Computed values

Compound & Space group & Theory & Result \\
\hline
HfZrCSi & P4/mmm & r²SCAN & conventional cell volume (Z = 1) 64.29 Å³; volume per atom 16.07 Å³ \\
Sr2ScNbO6 & I4/m & revTPSS & conventional cell volume (Z = 2) 267.9 Å³ \\
NaSr2Pb2B3N6 & Fmmm & AM05 & unit cell volume 853.3 Å³; number of formula units Z 4 \\
orthorhombic cadmium tin nitride & - & r²SCAN+rVV10 & cell volume V (16 atoms) 247.5 Å³; volume per atom 15.47 Å³ \\
NbTiSe4 & Pmn21 & MACE-MPA-0 (machine-learned potential) & unit-cell volume (Z = 2) 264.8 Å³; volume per atom 22.06 Å³ \\
Fr2NiHF3 & Fmm2 & HSE06 & volume of the conventional unit cell 716.3 Å³; number of atoms in the cell 28 \\
Rb3CuAu2Cl9 & P-3m1 & r²SCAN+rVV10 & unit cell volume (Z = 1) 368.7 Å³ \\
RaCaScSbO6 & F-43m & r²SCAN & unit cell volume (Z = 4) 545.6 Å³ \\